First-principles data

Task: estimate the HSE06 result for WCo5 (space group P-62m).
Answer: total magnetic moment 8.82 μB per formula unit

Task: estimate the optB88-vdW result for monoclinic Ge₂BrCl₃ (space group No. 4).
Answer: net magnetic moment 0.00 μB/formula unit